Calculations on CaNiGa3 (I4mm, no. 107) with r2SCAN meta-GGA yield a V/N of 17.9 Å^3/atom.